Computed values

crystal  space group  functional  result
orthorhombic Sr3PtBi2  Pnma, no. 62  r²SCAN+rVV10  states at Fermi level with spin-orbit coupling 0.04 per eV per atom
orthorhombic HfRhAu2  Pmmn, no. 59  r²SCAN  states at Fermi level with spin-orbit coupling 0.49 per eV per atom
monoclinic Ca4Au5Zn3  Pm, no. 6  r²SCAN  states at Fermi level with spin-orbit coupling 0.49 per eV per atom
orthorhombic V12Pt3Ga  Pmmm, no. 47  r²SCAN  states at Fermi level with spin-orbit coupling 0.95 per eV per atom
tetragonal Y2RhSn  P4/mmm, no. 123  r²SCAN  states at Fermi level with spin-orbit coupling 0.54 per eV per atom
URu2Rh  P4/mmm  r²SCAN  states at Fermi level with spin-orbit coupling 0.75 per eV per atom
rhombohedral LaAu4In3  R-3m, no. 166  r²SCAN  states at Fermi level with spin-orbit coupling 0.41 per eV per atom
LaNiPuS4  P21/m  r²SCAN  states at Fermi level with spin-orbit coupling 0.51 per eV per atom
tetragonal TaV2W3  P4/mmm, no. 123  r²SCAN  states at Fermi level with spin-orbit coupling 0.83 per eV per atom; cohesive energy with spin-orbit coupling 6.65 eV/atom
monoclinic MnPdTe4  P2/m, no. 10  r²SCAN+rVV10  states at Fermi level with spin-orbit coupling 0.44 per eV per atom
orthorhombic Pd14AuTe  Amm2, no. 38  r²SCAN  states at Fermi level with spin-orbit coupling 1.19 per eV per atom
Zr2Ir2Ga  C2/c  r²SCAN  states at Fermi level with spin-orbit coupling 0.68 per eV per atom